formula	space group	method	computed E_onset − Eg [eV]	absorption threshold for vertical transitions at α = 10 μm⁻¹ [eV]	α_direct at λ = 589 nm [per μm]	theoretical maximum power conversion efficiency of a 0.5 μm thick solar cell from direct absorption [%]
Ag3UCl8	#21	r2SCAN+U shifted to the HSE06 gap	0.06	3.66	0.00	12.8
Na3Sc3MoO8	#12	r2SCAN+U shifted to the HSE06 gap	1.72	4.21	0.061	1.8
K2PbGeBr6	#146	r2SCAN shifted to the HSE06 gap with spin–orbit coupling	0.10	2.69	2.5	25.1
Cr4OF11	#2	r2SCAN+U shifted to the HSE06 gap	0.09	3.10	0.00	6.2